Calculated properties

FeAu4 (space group I4/mmm) by r2SCAN → absolute local spin moment on Fe including SOC 3.30 μB, total spin mag. moment incl. SO coupling 3.29 μB per formula unit
InSbCl6 (space group P3) by r2SCAN+rVV10 → hull distance 51 meV per atom, E_coh per atom 2.89 eV/atom, volumetric mass density 3.32 g/cm³, ΔHf (incl. SOC) -1.223 eV/atom